First-principles data

InAl$_{2}$Sb$_{3}$ in No. 9 by r2SCAN+rVV10 with HSE06 band edges => n-type pinning energy below the conduction band minimum 0.10 eV
orthorhombic PdS$_{2}$ in No. 61 by r2SCAN+rVV10 with HSE06 band edges => n-type pinning energy below the conduction band minimum -0.10 eV
La2OSeF2 in R-3m by r2SCAN with HSE06 band edges (remark: only lower bounds) => n-type pinning energy below the conduction band minimum 0.71 eV
Sr$_{2}$Bi$_{2}$O$_{5}$ in No. 11 by r2SCAN with HSE06 band edges => n-type pinning energy below the conduction band minimum 0.07 eV